First-principles data

We ran DFT-r2SCAN on Sr2AgGa in Amm2 and found that its elastic constant (C44) is 16.3 GPa, its elastic constant (C55) is 14.7 GPa and its elastic constant (C66) is 14.0 GPa.
We ran SevenNet-0 (machine-learned potential) on Hf2Ba3S7 in I4/mmm (+3.6% shear strain between [110] and [001]) and found that its energy relative to the unstrained cell is 2.067 meV/atom and its shear stress is 0.679 GPa.
We ran r²SCAN+rVV10 on KSnO2 in P21/c and found that its electrons' distance to the next band at their edge is 0.39 eV, its holes' least distance to the next band, among the states near their edge is 0.00 eV, its hole mass in the lightest direction is 1.53 mₑ, its hole mass in the heaviest direction is 9.27 mₑ, its distance from the holes' edge to the other spin's is 0.00 eV and its holes' distance to the next band at their edge is 0.10 eV.
When Pd2Y5Er2Te2 in Imm2 is calculated with DFT-r2SCAN, the mean phonon frequency (Er) is 85 cm-1, the mean phonon frequency (Y) is 119 cm-1, the mean phonon frequency (Pd) is 93 cm-1 and the mean phonon frequency (Te) is 107 cm-1.
When W2N3 in P6322 is calculated with DFT-r2SCAN, the volume is 11 Å³ per atom.
We ran r²SCAN+rVV10 with HSE06 band edges on the Se_Hg defect in Hg3Se2Cl2 in I2_13 (remark: further charges may be stable) and found that its transition level above valence band (+2/+1) is 0.97 eV, its transition level below conduction band (+2/+1) is 1.91 eV, its transition level above valence band (+1/0) is 1.25 eV, its transition level below conduction band (+1/0) is 1.63 eV, its transition level above valence band (0/-2) is 1.99 eV and its transition level below conduction band (0/-2) is 0.90 eV.
When C8H10N4O4 in P-1 is calculated with r²SCAN+rVV10, the formation energy is -0.3 eV per atom.
We ran DFT-r2SCAN on Hf5RhRu4 in P4/mmm (-1% biaxial strain in the (001) plane) and found that its strain normal to the (001) plane is 0.692 %.
When InAl3As2P2 in P3m1 (-1% uniaxial strain along [11-20]) is calculated with DFT-HSE06, the lattice constant a is 4.008 Å, the lattice constant c is 13.20 Å, the density is 3.712 g/cm³, the mean distance to the nearest neighbour is 2.416 Å, the shortest distance from P to its first shell of neighbours is 2.366 Å and the longest distance from P to its first shell of neighbours is 2.500 Å.
We ran DFT-r2SCAN on Ga4Pt2ScY in Amm2 and found that its colour CIELAB (L*) is 78, its colour CIELAB (a*) is 2, its colour CIELAB (b*) is 2 and its colour CIELAB (C*) is 2.
When Rb3(B12H12)Cl in R-3m is calculated with r²SCAN shifted to the HSE06 gap, the refractive index at long wavelengths is 1.74, the electronic permittivity is 3.04, the refractive index at 589 nm is 1.77, the birefringence at long wavelengths is 0.005, the birefringence at 589 nm is 0.005 and the Abbe number is 44.
When Np2MnCs2S6 in C2/m is calculated with r²SCAN+rVV10, the hole mass (along b) is 17 m_e, the hole mass (along [101]) is 18 m_e and the hole mass (at 14° from [10−1]) is 35 m_e.